Simulation summary

Task: estimate the PBEsol+DMFT result for cubic NiS₂ (nickel disulfide) in Pa3̄ (constrained to the AgS₂ lattice).
Answer: electronic specific heat coefficient C_el/T 17.232 mJ/(mol K²)

Task: estimate the r²SCAN result for trigonal LaO₆RhTe in P3̄1c.
Answer: vibrational contribution to the entropy at 50 K 13.5 J/(mol K), vibrational contribution to the entropy at 100 K 45.0 J/(mol K), vibrational contribution to the entropy at 200 K 112.5 J/(mol K), vibrational contribution to the entropy at 298 K 171.9 J/(mol K), vibrational contribution to the entropy at 600 K 305.1 J/(mol K) and vibrational contribution to the entropy at 1000 K 414.0 J/(mol K)

Task: estimate the PBEsol+DMFT result for TiWB2 in Pmc21.
Answer: electronic specific heat coefficient C_el/T 1.772 mJ/(mol K²)

Q: What does r²SCAN, quasi-harmonic to first order, at constant pressure, with the electrons' part, if any give for rhombohedral yttrium silver oxide (YAgO₂) in R3̄m?
A: The C_p(300 K) from r2SCAN is 83.6 J/(mol K).

Q: What does r²SCAN give for monoclinic calcium palladium antimonide (Ca₂Pd₂Sb) in C2/c?
A: The E above hull is 34 meV atom⁻¹, the cohesive energy E_c is 3.89 eV/atom, the density of states at the Fermi level is 0.37 per eV per atom, the unrenormalised electronic heat capacity coefficient is 4.35 mJ/(mol K²), the density is 6.12 g/cc and the E_form (SOC) is -0.906 eV/atom.

Q: What does PBEsol+DMFT give for the (110) surface plane of tetragonal Fe-Ga-Al compound Fe₅GaAl₄ in P4/mmm (6.0 Å slab)?
A: The electronic specific heat coefficient C_el/T is 136.5 mJ/(mol K²).

Q: What does r²SCAN give for ScHf5N4 in C2/m?
A: The E above hull is 78 meV atom⁻¹, the cohesive energy E_c is 7.09 eV/atom, the density of states at the Fermi level is 0.33 per eV per atom, the unrenormalised electronic heat capacity coefficient is 7.8 mJ/(mol K²), the density is 11.9 g/cc and the E_form (SOC) is -1.587 eV/atom.

Q: What does r²SCAN, harmonic, at constant volume give for rhombohedral lanthanum silver iridium oxide (La₇Ag₈IrO₁₆) in R3̄m?
A: The harmonic heat capacity C_V at 298 K (r2SCAN) is 685 J/(mol K).

Task: estimate the r²SCAN+rVV10 result for PtSnF6 in C2/m.
Answer: vibrational contribution to the entropy at 50 K 26.4 J/(mol K), vibrational contribution to the entropy at 100 K 72.8 J/(mol K), vibrational contribution to the entropy at 200 K 151.2 J/(mol K), vibrational contribution to the entropy at 298 K 212.0 J/(mol K), vibrational contribution to the entropy at 600 K 336.8 J/(mol K) and vibrational contribution to the entropy at 1000 K 435.2 J/(mol K)

Q: What does GGA-PBEsol give for cubic dititanium carbide (Ti2C)?
A: The lowest zone-center optical phonon frequency (negative if imaginary) is 217.7 cm-1, the direction-averaged CLTE at room temperature is 4.500 10⁻⁶/K, the average Grüneisen parameter at room temperature is 0.833, the heat capacity C_p at room temperature is 57.00 J/(mol K) and the S(298.15 K) is 50.76 J/(mol K).

Q: What does PBEsol+DMFT give for hexagonal Ti-Co compound TiCo₃ in P6₃/mmc?
A: The electronic specific heat coefficient C_el/T is 24.896 mJ/(mol K²).

Q: What does r²SCAN give for hexagonal La-Ag-In compound LaAg₂In in P6₃/mmc?
A: The E above hull is 35 meV atom⁻¹, the cohesive energy E_c is 3.40 eV/atom, the density of states at the Fermi level is 0.71 per eV per atom, the unrenormalised electronic heat capacity coefficient is 6.64 mJ/(mol K²) and the density is 8.09 g/cc.

Task: estimate the a learned potential, harmonic, at constant volume, without any electrons' part, on a structure that the potential relaxed and DFT didn't result for monoclinic calcium dysprosium tantalum oxide (Ca₂DyTaO₆) in Pc.
Answer: harmonic heat capacity at 298 K by a learned potential 197 J/(mol K)

Task: estimate the PBEsol+DMFT result for tetragonal barium lanthanum copper oxide (BaLaCuO₄) in I4mm.
Answer: electronic specific heat coefficient C_el/T 5.915 mJ/(mol K²)

Task: estimate the PBEsol+DMFT result for tetragonal Ti-Ir compound TiIr in P4/mmm.
Answer: electronic specific heat coefficient C_el/T 5.682 mJ/(mol K²)

Task: estimate the r²SCAN+rVV10 result for orthorhombic yttrium bismuth phosphide (Y₇BiP₅) in Cmcm.
Answer: E above hull 0.0 meV atom⁻¹, cohesive energy E_c 5.56 eV/atom, density of states at the Fermi level 0.29 per eV per atom, unrenormalised electronic heat capacity coefficient 9.0 mJ/(mol K²), density 5.12 g/cc and E_form (SOC) -1.659 eV/atom

Task: estimate the a learned potential, harmonic, on a structure that the potential relaxed and DFT didn't result for Hf4SnC3 in P63/mmc (element: Hf).
Answer: first phononic band gap edge ratio from a machine-learned interatomic potential (upper/lower, 1 when there is no gap) 1.96, MLIP zero-point energy E_ZPE 57.1 meV atom⁻¹, S_vib (298 K, MLIP) 196.0 J/(mol K), Hf-projected average phonon frequency ⟨ω⟩ (ML potential) 154 cm-1 and single-axis rms vibrational amplitude of hafnium at 298 K with a machine learning interatomic potential 0.050 Å

Q: What does r²SCAN+rVV10 give for AgCuIn2Te4 in I-4?
A: The vibrational contribution to the entropy at 50 K is 73.6 J/(mol K), the vibrational contribution to the entropy at 100 K is 164.0 J/(mol K), the vibrational contribution to the entropy at 200 K is 285.6 J/(mol K), the vibrational contribution to the entropy at 298 K is 362.4 J/(mol K), the vibrational contribution to the entropy at 600 K is 499.2 J/(mol K) and the vibrational contribution to the entropy at 1000 K is 600.8 J/(mol K).

Task: estimate the r²SCAN+rVV10 result for LiHgBi in F-43m.
Answer: E above hull 26 meV atom⁻¹, cohesive energy E_c 1.89 eV/atom, density of states at the Fermi level 0.12 per eV per atom, unrenormalised electronic heat capacity coefficient 0.84 mJ/(mol K²), density 8.89 g/cc and E_form (SOC) -0.292 eV/atom

Task: estimate the r²SCAN result for SrNi2Ir in Pmmn.
Answer: E above hull 44 meV atom⁻¹, cohesive energy E_c 4.69 eV/atom, density of states at the Fermi level 0.60 per eV per atom, unrenormalised electronic heat capacity coefficient 5.64 mJ/(mol K²), density 8.46 g/cc and E_form (SOC) -0.141 eV/atom

Task: estimate the r²SCAN result for monoclinic Ca-Ir-Al compound Ca₂Ir₃Al₉ in C2/c.
Answer: E above hull 0.0 meV atom⁻¹, cohesive energy E_c 4.94 eV/atom, density of states at the Fermi level 0.34 per eV per atom, unrenormalised electronic heat capacity coefficient 11.1 mJ/(mol K²), density 6.33 g/cc and E_form (SOC) -0.797 eV/atom

Task: estimate the PBEsol+DMFT result for rhombohedral Sr-Ca-Rh-Mg compound SrCaRh₃Mg in R3m.
Answer: electronic specific heat coefficient C_el/T 8.070 mJ/(mol K²)

Task: estimate the r²SCAN result for rhombohedral Y-Pt-Ag compound YPt₈Ag₃ in R3m.
Answer: E above hull 21 meV atom⁻¹, cohesive energy E_c 5.25 eV/atom, density of states at the Fermi level 0.56 per eV per atom, unrenormalised electronic heat capacity coefficient 15.7 mJ/(mol K²), density 15.61 g/cc and E_form (SOC) -0.380 eV/atom

Q: What does r²SCAN give for cubic niobium antimonide (NbSb) in P2₁3?
A: The E above hull is 120 meV atom⁻¹, the cohesive energy E_c is 4.72 eV/atom, the density of states at the Fermi level is 0.77 per eV per atom, the unrenormalised electronic heat capacity coefficient is 3.62 mJ/(mol K²), the density is 8.87 g/cc and the E_form (SOC) is -0.234 eV/atom.